Simulation summary

r2SCAN+U+rVV10 predicts that cesium tetrabromomanganate(II) [Pnma] (remark: without LO-TO splitting) has a top zone-centre optical mode of 245 1/cm.

r2SCAN predicts that Al2 Pd7 Sn1 [I4/mmm] has an incompressibility of 152 GPa.

r2SCAN predicts that Ge3 Pt2 [P63/mmc] has an unscreened free-carrier plasma energy ħω_p of 5.52 eV, a smallest principal Drude plasma energy ħω_p of 4.55 eV, a ħω of the lowest plasmon of 18.73 eV, a Q_LSP (−ε′/ε″) at 633 nm of 0.19, a total solar absorptance of an opaque surface of 36 % and a visible light transmittance of a 10 nm film of 18 %.

r2SCAN+U predicts that La1 Mn3 O9 Sr2 [C2/c] has an O 2p orbital occupancy per atom of 5.0 and a band center ε_2p − EF of occupied O states of -3.37 eV.

r2SCAN+rVV10 predicts that Cs1 Li1 S2 Zn1 [I-4m2] has a lattice thermal conductivity along the most conductive direction at room temperature (BTE, r2SCAN) of 4.03 W m-1 K-1 and a κ_lat of a polycrystal with 50 nm grains normalised to the single-crystal value (vdW-corrected r2SCAN, T = 300 K) of 55.1 %.

r2SCAN+U+rVV10 predicts that F2 I2 Ni1 [Cmmm] has a μ_0M_s of 0.15 T and a spin polarization of the density of states at the Fermi level of 84 %.

r2SCAN predicts that Ca2 Pt4 Sb3 Sn1 [P-4m2] has a maximum ρλ over the transport axes of 18.8 ×10⁻¹⁶ Ω m².

r2SCAN gives As3 C1 Se4 Y8 [R-3m] an ε″ (interband, 3 eV) of 5.6 and an ε″ (interband, 5 eV) of 8.2.

PBEsol gives AgZnGaSe3 [Cm] a V/N of 23.7 A^3/atom.

r2SCAN gives Fe4 Ga1 Ru8 Si3 [R-3m] a Fe 3d orbital occupancy per atom of 6.4, a band center ε_3d − EF of occupied Fe states of -3.64 eV, a Ru 4d orbital occupancy per atom of 7.5, a band center ε_4d − EF of occupied Ru states of -2.76 eV, a Ga 4s orbital occupancy per atom of 1.1 and a band center ε_4s − EF of occupied Ga states of -7.51 eV.

r2SCAN, from the optical spectrum gives Ba3 O2 Rb1 [Pmmn] a Drude plasma frequency of 2.18 eV.

SOGGA gives the (100) surface of K2 Mg1 Sn1 Te4 [I-42m] (slab thickness = 17.1 Å) a surface ionization energy of 5.36 eV.

r2SCAN and r2SCAN+rVV10 predicts that Mg2 Sb3 Sr2 [C2/m] has a highest longitudinal-optic (LO) polar mode frequency of 270 1/cm.

r2SCAN gives AgAlGeSe4 [I-4] a V/N of 25.4 A^3/atom.

r2SCAN+U+rVV10 predicts that RbCdCrBr6 [P312] has a chromium site moment of 2.91 Bohr magnetons.

r2SCAN shifted to the HSE06 gap gives Cu3P8S6Cl3 [Pnma] a n(0) of 2.33, an electronic dielectric constant of 5.41, an index of refraction at 589 nm of 2.46, a long-wavelength Δn of 0.259, a birefringence at 589 nm of 0.325 and a V-number of 12.

r2SCAN+U predicts that schneiderhöhnite (Fe4As5O13) has a single-crystal elastic constant C45 of 6.5 GPa, a single-crystal elastic constant C46 of -3.1 GPa and a single-crystal elastic constant C56 of -5.5 GPa.

r2SCAN predicts that Ti4AlC3 [P63/mmc] has a principal component of the electric field gradient at the aluminum site of -4.29 ×10²¹ V/m², an EFG asymmetry parameter η at the Al site of 0.00, a magnitude of the Al quadrupole coupling constant of 15.2 MHz and a highest NQR transition frequency for Al of 4.56 MHz.

r2SCAN predicts that Al2 Cu3 Ga1 Se6 [C2] has a single-crystal elastic constant C11 of 120 GPa, a single-crystal elastic constant C12 of 58.9 GPa, a single-crystal elastic constant C13 of 34.0 GPa, a single-crystal elastic constant C22 of 98.7 GPa, a single-crystal elastic constant C23 of 58.9 GPa and a single-crystal elastic constant C33 of 120 GPa.

r2SCAN predicts that Ni2 Pt1 [Immm] has a small-sphere absorption in water over the 400–700 nm range of 13 μm²/μm³ and a small-sphere absorption in water over the 700–1350 nm range of 3.2 μm²/μm³.

r2SCAN, from the Fermi surface gives Cd1 In3 Sn2 [P4/mmm] a ⟨ħω_p⟩ of 8.28 eV.

r2SCAN+rVV10 predicts that C12H20N10O6Zn [P-1] has a single-crystal elastic constant C45 of -4.2 GPa, a single-crystal elastic constant C46 of -1.3 GPa and a single-crystal elastic constant C56 of 1.4 GPa.

HSE06 gives C14H11N2O11Tb [P-1] (remark: 4f levels left out) a computed direct band gap of 3.90 eV.

Boltzmann equation in r2SCAN predicts that Y2ZrO5 [Pnma] has a relative coherence contribution to the lattice thermal conductivity at room temperature (BTE, r2SCAN) of 10.01 %, a lattice thermal conductivity anisotropy κ_max/κ_min at room temperature (r2SCAN) of 1.31, a κ_lat along the lowest-conductivity axis (T = 300 K, r²SCAN) of 5.85 W m-1 K-1, a mean relative phonon linewidth at room temperature (r2SCAN) of 1.9 % and an orientation-averaged phonon thermal conductivity at room temperature from r²SCAN Boltzmann transport calculations of 6.76 W m-1 K-1.

r2SCAN gives Au7 La1 Zn5 [Imm2] a maximum ρλ over the transport axes of 18.0 ×10⁻¹⁶ Ω m².

r2SCAN+rVV10 with HSE06 band edges predicts that P42/nmc HgI2(001) contacted by Pnma TiSi(210) (remark: this method failed a lab check: a barrier's change between two metals on one substrate) has a Schottky barrier Φn of 0.49 eV and a Schottky barrier Φp of 1.28 eV.

r2SCAN predicts that LiNbO3-type zinc metagermanate [R3c] has a V/N of 9.5 A^3/atom.

r2SCAN predicts that Sb3 Si1 Zr2 [P21/m] has a formation enthalpy of -0.60 eV per atom.

r2SCAN with HSE06 band edges predicts that a carbon substitutional on oxygen (C(O)) in fluorite cerium dioxide (remark: further charges may be stable) has a zero-phonon line (ZPL) for hole capture at q = -1 of 2.33 eV, an E_rel (h⁺ capture at q = -1) of 0.52 eV, an average vibrational quantum for hole capture by a center of charge -1 of 45 meV, a lower bound on the electron–phonon coupling strength (Huang–Rhys S) for hole capture at defect charge -1 of 11.5, a ΔEb (classical, nonradiative hole capture, q = -1) of 1.56 eV and an emission peak energy for radiative hole capture in charge state -1 of 1.81 eV.

HSE06+SOC predicts that Cd2 O1 Se1 [I-42d] has an intrinsic electrical conductivity in the a direction divided by the relaxation time at 600 K of 0.0023 ×10¹⁸ per Ω m s, an intrinsic electrical conductivity in the a direction divided by the relaxation time at 900 K of 0.062 ×10¹⁸ per Ω m s, an intrinsic electrical conductivity in the c direction divided by the relaxation time at 600 K of 0.0030 ×10¹⁸ per Ω m s and an intrinsic electrical conductivity in the c direction divided by the relaxation time at 900 K of 0.076 ×10¹⁸ per Ω m s.

r2SCAN gives K1 La1 O4 Ti1 [P4/nmm] a bulk modulus divided by modulus of rigidity of 2.10, a longitudinal sound velocity vL of 5.89 km/s, a shear-wave speed cs of 3.18 km/s, an average sound velocity of 3.55 km/s, a θD of 436 K and a minimum lattice thermal conductivity κ_min of 1.2 W m-1 K-1.

r2SCAN predicts that ordered ScHf0.75Zr0.25N2 [R-3m] has a small-sphere absorption in water over the 400–700 nm range of 45 μm²/μm³ and a small-sphere absorption in water over the 700–1350 nm range of 2.5 μm²/μm³.